Calculated properties

r2SCAN meta-GGA gives cubic MgS2 (#205) a Poisson's ratio (Voigt–Reuss–Hill average) of 0.239, a longitudinal sound speed in the polycrystalline material of 6.929 km/s, a polycrystalline transverse sound velocity of 4.059 km/s and an elastic-constant Debye temperature T_D of 503.2 K.